Simulation summary

1. Co₂NpGeC (space group Cmcm): r²SCAN magnitude of CQ(Ge) 19.6 MHz, max. NQR freq. (Ge) 3.25 MHz, principal EFG component Vzz at the C site -2.67 ×10²¹ V/m², C-site field-gradient asymmetry parameter 0.45
2. CuPdRh₂Sc₄ (space group R3̄m): r²SCAN number of electrons in occupied 3d states per Cu atom 9.7, occupied Cu 3d band center relative to the Fermi level -3.39 eV
3. SnGeO₃ (space group R3̄): r2SCAN-L computed minimum vertical band gap 3.150 eV
4. amorphous In50Si30W20 oxide: r2SCAN+rVV10 (remark: a learned potential made the glass) high-frequency dielectric constant 3.49, static permittivity εs 10.9